Simulation summary

crystal, symmetry, theory, result
YPdPt2Ge2, P-3m1, r²SCAN, field gradient Vzz (Y) -1.63 ×10²¹ V/m²; field gradient's asymmetry (Y) 0.00; field gradient Vzz (Pd) 2.48 ×10²¹ V/m²; field gradient's asymmetry (Pd) 0.00; quadrupole coupling size (Pd) 39.5 MHz; highest NQR line (Pd) 11.9 MHz
Sc2Pt9Au, P4/mmm, r²SCAN, resistivity times mean free path along worst axis 15.7 ×10⁻¹⁶ Ω m²